Task: estimate the r²SCAN with HSE06 band edges result for a missing S atom in MgZn2S3 [#44] (site 4d at 0 0.17 0.26, in the growth that favours it most).
Answer: defect formation energy E^f for a mid-gap Fermi level 2.17 eV

Q: What does DFT (PBEsol) give for Pd4NiCu3 [#123]?
A: The cell parameter a is 4.128 Å, the lattice constant c is 6.064 Å, the crystal density is 10.85 g/cc, the average nearest-neighbor distance is 2.558 Å and the average distance between Pd and its 8 nearest neighbours is 2.561 Å.